Calculated properties

With r²SCAN, we obtain for Ti<sub>6</sub>Cr<sub>6</sub>Ge<sub>3</sub>SiSb<sub>2</sub> (space group P2<sub>1</sub>/m, No. 11) a net moment of 0.00 μB/formula unit. Calculations on Na<sub>9</sub>GdSi<sub>4</sub>S<sub>12</sub> (space group C2, No. 5) with r²SCAN yield a net moment of 7.00 μB/formula unit. With r²SCAN, we obtain for NiPt<sub>2</sub>Ag (space group R-3m, No. 166) a net moment of 1.4 μB/formula unit. Calculations on LiNbMoB<sub>6</sub> (space group P6<sub>3</sub>/mmc, No. 194) with r²SCAN yield a net moment of 0.00 μB/formula unit. With r²SCAN, we obtain for Co<sub>4</sub>IrPd<sub>4</sub> (space group P6<sub>3</sub>/mmc, No. 194) (remark: the magnetic order is undecided) a net moment of 0.81 μB/formula unit. With HSE, we obtain for Sn<sub>2</sub>Cr<sub>3</sub>S<sub>8</sub> (space group C2/m, No. 12) (remark: another spin order may be lower) a net moment of 8.51 μB/formula unit. Calculations on YTa2NbO6 (space group Cmcm) with r²SCAN yield a net moment of 0.00 μB/formula unit. With LDA, we obtain for β-RbCrCl<sub>3</sub> (space group C2/m, No. 12) (remark: not the ground state) a net moment of 4.0 μB/formula unit. With r²SCAN, we obtain for ZnSi<sub>8</sub>P (space group P-3m1, No. 164) a net moment of 0.00 μB/formula unit. With r2SCAN+rVV10, we obtain for RuIn15Sb8P8 (space group C2) a net moment of 0.00 μB/formula unit. With HSE, we obtain for NiMoCl6 (space group R-3) a net moment of 0.00 μB/formula unit. Calculations on CsGeSbS<sub>4</sub> (space group P2<sub>1</sub>, No. 4) with r2SCAN+rVV10 yield a net moment of 0.00 μB/formula unit.